Ag (silver) in C2/m, monoclinic | r²SCAN, harmonic | lowest optical phonon frequency ω_opt(Γ) in r2SCAN (< 0 if imaginary): 6 1/cm | highest optical phonon frequency at the Gamma point calculated with r2SCAN without LO/TO splitting: 177 1/cm | lowest r2SCAN phonon frequency at zone-boundary points q = G/2 (negative if imaginary): -9 1/cm | largest-magnitude imaginary frequency in the r2SCAN phonon spectrum (shown as negative, 0 if none): -9 1/cm | max. phonon freq. (r2SCAN): 184 1/cm
BaZnOSe in Cmcm | r²SCAN, harmonic | lowest optical phonon frequency ω_opt(Γ) in r2SCAN (< 0 if imaginary): 58 1/cm | highest optical phonon frequency at the Gamma point calculated with r2SCAN without LO/TO splitting: 596 1/cm | lowest r2SCAN phonon frequency at zone-boundary points q = G/2 (negative if imaginary): 38 1/cm | largest-magnitude imaginary frequency in the r2SCAN phonon spectrum (shown as negative, 0 if none): 0 1/cm | max. phonon freq. (r2SCAN): 625 1/cm | mean vibrational frequency from the r²SCAN functional: 177 1/cm
LaRhGa4Ge2 in P4/mmm, tetragonal | r²SCAN, harmonic | lowest optical phonon frequency ω_opt(Γ) in r2SCAN (< 0 if imaginary): 41 1/cm | highest optical phonon frequency at the Gamma point calculated with r2SCAN without LO/TO splitting: 265 1/cm | lowest r2SCAN phonon frequency at zone-boundary points q = G/2 (negative if imaginary): 34 1/cm | largest-magnitude imaginary frequency in the r2SCAN phonon spectrum (shown as negative, 0 if none): 0 1/cm | max. phonon freq. (r2SCAN): 268 1/cm | mean vibrational frequency from the r²SCAN functional: 140 1/cm